Computed values

According to r2SCAN, PdAl with Zn substituted for 1 of the 12 Pd atoms and Sn for 2 of the 12 Al atoms (remark: it fails the test of stability) has a volume change on forming from the elements of -7.52 %, a heat of formation of -0.7623 eV/atom and an energy above competing phases of 0.0681 eV/atom.